NbNi4 in Imma, #74 / MACE-MPA-0 (machine-learned potential) / unit cell volume (20 atoms): 243.7 Å³
TiCu2Al in P4/mmm, #123 / SevenNet-l3i5 (machine-learned potential) / unit cell volume: 55.30 Å³ / number of formula units Z: 1